Computed values

[DFT-PBEsol] In2S in C2/m, monoclinic: ⟨d⟩ from the S site to its 5 NNs = 2.736 Å